First-principles data

Ti2Co3Al (R-3m), on the lattice of Sc2Co3Al; GGA-PBEsol; computed band gap: 0.00 eV
Tl3AmSe3 (P21/m); r2SCAN+rVV10; D(E$_{F}$) with spin-orbit interaction: 0.42 per eV per atom
MgSe$_{2}$O$_{5}$ (Pbcn, No. 60), interstitial H atom; r2SCAN with HSE06 band edges; zero-phonon energy for hole capture at a centre of charge 0: 2.29 eV; Franck–Condon relaxation energy on hole trapping by the 0 charge state: 1.43 eV; average phonon energy for hole capture in charge state 0: 54 meV; S (Huang–Rhys, lower bound) for h⁺ capture at q = 0: 26.8; ΔE$_{b}$ (classical, nonradiative hole capture, q = 0): 0.13 eV; emission peak energy for radiative hole capture in charge state 0: 0.86 eV
K$_{3}$LiP$_{2}$O$_{7}$ (C222$_{1}$, No. 20); r²SCAN; elastic constant C$_{44}$: 22.8 GPa; elastic constant C$_{55}$: 24.6 GPa; elastic constant C$_{66}$: 27.2 GPa
Ca$_{2}$La$_{2}$Ru (P4/mmm, No. 123); r²SCAN; N_3d(E$_{F}$) of Ca in states/(eV·Ca atom): 0.39; N_5d(E$_{F}$) of La in states/(eV·La atom): 0.93; N_4f(E$_{F}$) of La in states/(eV·La atom): 0.067; N_4d(E$_{F}$) of Ru in states/(eV·Ru atom): 0.20
a-HfO$_{2}$–crystalline MoTaN$_{2}$ interface, with 4.5 interfacial O atoms per nm²; r2SCAN with HSE06 band edges (remark: a learned potential made the glass; doubtful); p-type Schottky barrier height: 3.473 eV
TlCeMgS3 (Pnma); r2SCAN+rVV10; energy above the hull (EAH): 56 meV/atom; E$_{coh}$: 4.59 eV atom⁻¹; crystal density: 5.22 g cm⁻³; formation energy with SOC: -1.601 eV atom⁻¹
K$_{2}$Pd$_{3}$S$_{4}$ (Fddd, No. 70); r²SCAN; computed band gap: 1.36 eV